Computed values

At the PBE+D3(BJ) level, HfPtSe4 (space group P2/m) shows a unit-cell volume (6 atoms) of 134.4 Å³. At the r2SCAN meta-GGA level, barium zinc diphosphate (space group P-1) shows a unit-cell volume of 288.4 Å³ and a number of atoms in the cell of 22. According to r2SCAN meta-GGA, Nb3VRu (space group C2/m) has a unit-cell volume of 322.6 Å³ and a number of formula units Z of 4. According to PET-OMAD-S (machine-learned potential), VNO (space group I41md) has a unit-cell volume (Z = 4) of 128.8 Å³. According to r²SCAN+rVV10, Ti2O3F2 (space group Cmmm) has a unit-cell volume of 177.0 Å³, a number of formula units Z of 2 and a volume per atom of 12.64 Å³. According to DFT (PBEsol), Ta3Ir12Ge2 (space group C222) has a unit-cell volume (Z = 4) of 1019 Å³. According to DFT-LDA, CsRbK2OI2 (space group I4mm) has a unit-cell volume of 492.6 Å³, a number of atoms in the cell of 14 and a volume per atom of 35.18 Å³. According to HSE06 hybrid DFT, Cs2PbZn2S4 (space group C2/m) has a unit-cell volume of 507.7 Å³ and a number of formula units Z of 2. According to r2SCAN meta-GGA, Ca2PtN2 (space group Immm) has a unit-cell volume of 149.8 Å³, a number of atoms in the cell of 10 and a volume per atom of 14.98 Å³. At the GFN1-xTB (tight binding) level, TaNb3Se8 (space group P2/m) shows a unit-cell volume of 221.7 Å³ and a number of formula units Z of 1. According to r2SCAN meta-GGA, α-wolfram has a unit-cell volume (2 atoms) of 31.95 Å³. According to MACE-MPA-0 (machine-learned potential), Ba3FeSn2O9 (space group P-3m1) has a unit-cell volume (15 atoms) of 214.1 Å³. According to r2SCAN meta-GGA, Li2Sn (space group Fm-3m) has a unit-cell volume of 277.7 Å³ and a number of formula units Z of 4. According to DFT-LDA, MnFePt4Ga2 (space group P4/mmm) has a unit-cell volume (Z = 1) of 109.7 Å³ and a volume per atom of 13.72 Å³. According to r2SCAN meta-GGA, SrCaPdGa (space group Amm2) has a unit-cell volume (8 atoms) of 221.4 Å³. According to r2SCAN meta-GGA, Zr2Co2Al (space group P4/mbm) has a unit-cell volume (Z = 2) of 159.0 Å³. At the r2SCAN meta-GGA level, La2InGa3Al4 (space group Amm2) shows a unit-cell volume (20 atoms) of 426.1 Å³ and a volume per atom of 21.30 Å³. At the HSE06 hybrid DFT level, LaPd4Ag (space group F-43m) shows a unit-cell volume (Z = 4) of 444.0 Å³ and a volume per atom of 18.50 Å³. According to r2SCAN meta-GGA, Mg3Al (space group Fm-3m) has a unit-cell volume (16 atoms) of 327.7 Å³. At the DFT (PBEsol) level, ScNiAl2 (space group Cmcm) shows a unit-cell volume (Z = 4) of 249.4 Å³. According to r2SCAN meta-GGA, Cr5Te4Se4 (space group C2/m) has a unit-cell volume (26 atoms) of 607.9 Å³. According to SevenNet-0 (machine-learned potential), RbPtO6I (space group P-31c) has a unit-cell volume (18 atoms) of 310.5 Å³ and a volume per atom of 17.25 Å³. At the DFT (PBEsol) level, PtPdGeSi (space group Pmn21) shows a unit-cell volume (8 atoms) of 123.1 Å³. According to DFT (PBEsol), K2LiAgPbO4 (space group Cm) has a unit-cell volume (18 atoms) of 277.4 Å³.